Simulation summary

r2SCAN shifted to the HSE06 gap gives KSb(CO3)2 in C2/c, no. 15 a refractive index at 589 nm (at 20° from c) of 1.65, a refractive index at 589 nm (along b) of 1.73 and a refractive index at 589 nm (at 47° from a) of 1.76.